Simulation summary

Y2Ni3Zn (P63/mmc) by r2SCAN -> cell volume 190.7 Å³, number of formula units Z 2
TiZnAg2Te4 (#82) by SevenNet-l3i5 (machine-learned potential) -> cell volume (16 atoms) 515.7 Å³
Bi2Ba2O5 (#14) by r2SCAN -> cell volume 339.1 Å³, number of atoms in the cell 18
PdAg2O2 (#71) by PBEsol -> cell volume 133.0 Å³, number of atoms in the cell 10
Al2CuPt2 (#156) by r2SCAN+rVV10 -> cell volume 77.46 Å³, number of formula units Z 1
ordered Sn0.5Ge0.5Te (#8) by PW91 -> cell volume (8 atoms) 243.3 Å³
W3Ta (#129) by r2SCAN+rVV10+SOC -> cell volume 129.8 Å³, number of atoms in the cell 8
AgCaBa4 (#123) by r2SCAN -> cell volume 305.1 Å³, number of atoms in the cell 6, volume per atom 50.85 Å³
Ge3Si3N8 (Cc) by MACE-MPA-0 (machine-learned potential) -> cell volume (56 atoms) 652.9 Å³
GeNb2O6 (#15) by r2SCAN -> cell volume (Z = 4) 456.1 Å³
CuNa3F6 (#14) by PBE -> cell volume (20 atoms) 257.0 Å³
SnPbO2 (#99) by r2SCAN+rVV10 -> cell volume 72.69 Å³, number of formula units Z 1, volume per atom 18.17 Å³
ordered SrTe0.75Se0.25 (#221) by PBEsol -> cell volume (8 atoms) 277.7 Å³
SrSiN2 (#14) by r2SCAN+rVV10 -> cell volume 218.1 Å³, number of formula units Z 4, volume per atom 13.63 Å³
2H-gallium(II) sulfide by r2SCAN+D4 -> cell volume 172.6 Å³, number of atoms in the cell 8
ordered Ta0.5Nb0.5As0.5P0.5 (#25) by WC -> cell volume 131.4 Å³, number of atoms in the cell 8
TaBTe (#166) by HSE06+D3(BJ) -> cell volume (hexagonal axes) 280.1 Å³, number of atoms in the cell 18, volume per atom 15.56 Å³
GaSrS3 (#5) by r2SCAN -> cell volume (Z = 32) 3826 Å³, volume per atom 23.91 Å³
C2/c clinoferrosilite (ferrous metasilicate) by r2SCAN+U -> cell volume (40 atoms) 446.4 Å³
Pb4GeTeS4 (#160) by r2SCAN+rVV10 -> cell volume (hexagonal axes) 792.9 Å³, number of atoms in the cell 30
Co10Fe2Na3As36 (#147) by r2SCAN -> cell volume (51 atoms) 843.5 Å³, volume per atom 16.54 Å³
ordered In0.75Ga0.25Se (#97) by PBEsol -> cell volume (16 atoms) 405.8 Å³
ZrTh2Ca3P6 (#12) by r2SCAN -> cell volume 583.0 Å³, number of atoms in the cell 24
marcasite-type iron diphosphide (#58) by LDA -> cell volume 72.70 Å³, number of atoms in the cell 6, volume per atom 12.12 Å³